When ordered Hg₀.₂₅Zn₀.₇₅S [P4̄3m] is calculated with PBEsol+D3(BJ), the volume of the unit cell (8 atoms) is 160.7 Å³ and the volume per atom is 20.09 Å³.

We ran GGA-PBEsol on CuPdSn [I4/mmm] and found that its volume of the unit cell (Z = 4) is 196.1 Å³.

When Sr2ZrTiO6 [P4/mmm] is calculated with r²SCAN, the volume of the unit cell is 131.5 Å³ and the number of atoms in the cell is 10.

We ran r²SCAN on TiTa₂VCr₅ [R3̄m] and found that its volume of the unit cell (hexagonal axes) is 742.0 Å³ and its number of formula units Z is 6.

We ran DFT-LDA on InGa2PSb2 [I-4m2] and found that its volume of the unit cell is 320.6 Å³ and its number of formula units Z is 2.

When ScAgSSe [Cm] is calculated with r²SCAN, the volume of the unit cell is 166.6 Å³, the number of formula units Z is 2 and the volume per atom is 20.83 Å³.

When Sc₃PtZn₃Si₂ [P6̄2m] is calculated with GGA-PBEsol, the volume of the unit cell is 147.8 Å³, the number of atoms in the cell is 9 and the volume per atom is 16.42 Å³.

When HfP [Fm3̄m] is calculated with PET-OMat-S (machine-learned potential), the volume of the unit cell (Z = 4) is 143.6 Å³.

We ran r²SCAN on HfTi₃CN₂ [Imm2] and found that its volume of the unit cell is 165.2 Å³, its number of formula units Z is 2 and its volume per atom is 11.80 Å³.

When SrCu2S2 [P-3m1] is calculated with HSE, the volume of the unit cell is 94.50 Å³ and the number of formula units Z is 1.

When LaMnCuSi₂ [I4̄m2] is calculated with r²SCAN, the volume of the unit cell is 178.6 Å³ and the number of atoms in the cell is 10.

We ran r²SCAN on BeZnGe₂As₄ [I4̄] and found that its volume of the unit cell is 338.0 Å³, its number of atoms in the cell is 16 and its volume per atom is 21.12 Å³.